Compound & Symmetry & Theory & Remark & Result \\
\hline
TaGaO₄ & P2₁, no. 4 & HSEsol & - & total magnetic moment per formula unit 0.00 μB \\
Mg3Ga2O6 & Pmc21 & r²SCAN & - & magnetic moment per formula unit 0.00 μB \\
ZnEuGeS₄ & Fddd, no. 70 & r2SCAN+D3 & - & magnetic moment per formula unit 3.52 μB \\
NpFeRa₂O₆ & I4/mmm, no. 139 & r2SCAN+U & - & total spin moment per formula unit 5.0 μB \\
helvite (Mn₄Be₃Si₃O₁₂S) & - & HSE06 & not the ground state & total spin moment per formula unit 20.00 μB \\
MnIr2Al4 & R-3m & PBEsol+SOC & - & magnetic moment 3.17 μB per formula unit \\
Co₆IrMo & P4/mmm, no. 123 & OFR2 & another spin order may be lower & magnetic moment 5.57 μB per formula unit \\
GeB₂Se₅ & I4₁/a, no. 88 & r2SCAN+rVV10 & - & total magnetic moment 0.00 μB per formula unit \\